First-principles data

rock-salt CaS (space group Fm-3m), Na on Ca's site / r2SCAN with HSE06 band edges (remark: further charges may be stable) / transition level above valence band (0/-1): 0.38 eV / transition level below conduction band (0/-1): 3.04 eV
15R-ZnS, Al$_{Zn}$ center, crystallographic site 3a located at 0, 0, 0.27 / r2SCAN with HSE06 band edges (remark: further charges may be stable) / transition level above valence band (+1/0): 3.38 eV / transition level below conduction band (+1/0): 0.04 eV; vs experiment: ZnS (phase not stated): defect level below the conduction band 180 meV (for Al, donor), defect level below the conduction band 74 meV (for Al, donor, cation site)
chalcopyrite CdGeP$_{2}$ (space group I$\bar{4}$2d), Li$_{Cd}$ center / DD-RSH-CAM / transition level above valence band (0/-1): 0.02 eV / transition level below conduction band (0/-1): 1.68 eV
BeZn$_{3}$Te$_{4}$ (space group I$\bar{4}$2m), Te$_{Zn}$ center, crystallographic site 2a located at 0, 0, 0 / HSE / transition level above valence band (-1/-2): 1.57 eV / transition level below conduction band (-1/-2): 1.22 eV
cubic SnBaO$_{3}$ (space group Pm$\bar{3}$m), Sn$_{i}$ center / DD-RSH-CAM (remark: further charges may be stable) / transition level above valence band (+4/+3): 2.50 eV / transition level below conduction band (+4/+3): 1.20 eV / transition level above valence band (+3/+2): 2.94 eV / transition level below conduction band (+3/+2): 0.76 eV / transition level above valence band (+2/+1): 3.67 eV / transition level below conduction band (+2/+1): 0.03 eV
Sr$_{3}$BN$_{3}$ (space group P4/mmm), Be$_{B}$ center / r2SCAN with HSE06 band edges / transition level above valence band (0/-1): 0.03 eV / transition level below conduction band (0/-1): 1.30 eV
Tl$_{2}$SiS$_{3}$ (space group P$\bar{1}$), V$_{S}$ center, Wyckoff site 2i, x = 0.13, y = 0.51, z = 0.23 / r2SCAN+rVV10 with HSE06 band edges (remark: further charges may be stable) / transition level above valence band (+2/+1): 0.79 eV / transition level below conduction band (+2/+1): 1.85 eV / transition level above valence band (+1/0): 0.85 eV / transition level below conduction band (+1/0): 1.79 eV / transition level above valence band (0/-2): 2.45 eV / transition level below conduction band (0/-2): 0.19 eV
ilmenite-type SnZnO$_{3}$ (space group R$\bar{3}$), N$_{O}$ center / r2SCAN with HSE06 band edges / transition level above valence band (+3/+1): 0.84 eV / transition level below conduction band (+3/+1): 2.52 eV / transition level above valence band (+1/0): 1.14 eV / transition level below conduction band (+1/0): 2.22 eV / transition level above valence band (0/-1): 2.29 eV / transition level below conduction band (0/-1): 1.06 eV
CdZnS2 (space group Pna21), Li on Cd's site / r2SCAN with HSE06 band edges / transition level above valence band (+1/0): 0.23 eV / transition level below conduction band (+1/0): 2.45 eV / transition level above valence band (0/-1): 0.29 eV / transition level below conduction band (0/-1): 2.40 eV
YSiSe$_{3}$ (space group P2$_{1}$/c), V$_{Se}$ center, Wyck. 4e, frac. coords [0.28, 0.69, 0.93] / DD-RSH-CAM (remark: further charges may be stable) / transition level above valence band (+2/0): 0.96 eV / transition level below conduction band (+2/0): 1.98 eV / transition level above valence band (0/-2): 2.41 eV / transition level below conduction band (0/-2): 0.53 eV / transition level above valence band (-2/-4): 2.66 eV / transition level below conduction band (-2/-4): 0.27 eV
Sr2SnS4 (space group Ama2), Sn vacancy / r2SCAN+rVV10 with HSE06 band edges (remark: further charges may be stable) / transition level above valence band (+3/+2): 0.09 eV / transition level below conduction band (+3/+2): 3.52 eV / transition level above valence band (+2/0): 1.46 eV / transition level below conduction band (+2/0): 2.15 eV / transition level above valence band (0/-2): 2.31 eV / transition level below conduction band (0/-2): 1.30 eV
beta-Si$_{3}$N$_{4}$, (C$_{N}$ + Si$_{N}$) complex / r²SCAN (remark: the host may rearrange around C_N–Si_N(+4); C_N–Si_N(+4) may not be converged; the host may rearrange around C_N–Si_N(+2)) / transition level above valence band (+4/+2): -0.56 eV
NbRbO$_{3}$ (space group P4mm), V$_{Nb}$ center / HSE / transition level above valence band (+1/0): 0.26 eV / transition level below conduction band (+1/0): 2.81 eV / transition level above valence band (0/-1): 1.22 eV / transition level below conduction band (0/-1): 1.84 eV / transition level above valence band (-1/-2): 1.39 eV / transition level below conduction band (-1/-2): 1.67 eV
alpha-Al$_{2}$O$_{3}$, (La$_{Al}$ + Zn$_{Al}$) complex / PBE0 (remark: the host may rearrange around La_Al–Zn_Al(+2)) / transition level above valence band (+2/+1): 0.77 eV
monoclinic HfO2 (space group P21/c), Al on Hf's site next to Nb on Hf's site / r²SCAN / transition level above valence band (+1/0): -0.01 eV / transition level above valence band (0/-1): 3.48 eV / transition level above valence band (-1/-2): 3.94 eV
orthorhombic Sr$_{2}$Si, Er$_{Sr}$ center, Wyckoff position 4c at (0.15, 0.25, 0.58) / r2SCAN with HSE06 band edges (remark: further charges may be stable; 4f levels left out) / transition level above valence band (+1/0): 0.81 eV / transition level below conduction band (+1/0): 0.01 eV
BaCuSF (space group P4/nmm), Pm on Cu's site / HSE (remark: further charges may be stable; 4f levels left out) / transition level above valence band (+2/+1): 1.64 eV / transition level below conduction band (+2/+1): 1.12 eV / transition level above valence band (+1/0): 2.12 eV / transition level below conduction band (+1/0): 0.64 eV / transition level above valence band (0/-2): 2.42 eV / transition level below conduction band (0/-2): 0.35 eV
cubic double perovskite TaScBa$_{2}$O$_{6}$, H$_{i}$ center / HSE / transition level above valence band (+1/-1): 4.18 eV / transition level below conduction band (+1/-1): 0.48 eV
La3Cu3Sb4 (space group I-43d), Zr on La's site / r2SCAN with HSE06 band edges / transition level above valence band (+1/0): 0.53 eV / transition level below conduction band (+1/0): 0.01 eV
Zn$_{7}$MgSe$_{8}$ (space group F$\bar{4}$3m), Ti$_{Mg}$ center / r2SCAN with HSE06 band edges (remark: further charges may be stable) / transition level above valence band (+2/+1): 0.79 eV / transition level below conduction band (+2/+1): 1.70 eV / transition level above valence band (+1/0): 1.63 eV / transition level below conduction band (+1/0): 0.86 eV
3R-MoSeS (space group R3m), Se vacancy / r2SCAN+rVV10 with HSE06 band edges / transition level above valence band (0/-1): 0.74 eV / transition level below conduction band (0/-1): 0.62 eV / transition level above valence band (-1/-2): 1.21 eV / transition level below conduction band (-1/-2): 0.16 eV
Li$_{2}$OHI (space group Pnma), F$_{O}$ center / r2SCAN with HSE06 band edges / transition level above valence band (+1/-1): 2.77 eV / transition level below conduction band (+1/-1): 2.69 eV
SbO$_{5}$As (space group P2$_{1}$2$_{1}$2$_{1}$), V$_{O}$ center, crystallographic site 4a located at 0.19, 0.02, 0.81 / HSE / transition level above valence band (+2/0): 2.21 eV / transition level below conduction band (+2/0): 1.76 eV / transition level above valence band (0/-1): 3.65 eV / transition level below conduction band (0/-1): 0.32 eV
NdOCl (space group P4/nmm), C on O's site / r2SCAN with HSE06 band edges (remark: further charges may be stable; 4f levels left out) / transition level above valence band (+4/+3): 2.11 eV / transition level below conduction band (+4/+3): 3.96 eV / transition level above valence band (+3/+2): 2.32 eV / transition level below conduction band (+3/+2): 3.75 eV / transition level above valence band (+2/+1): 2.90 eV / transition level below conduction band (+2/+1): 3.16 eV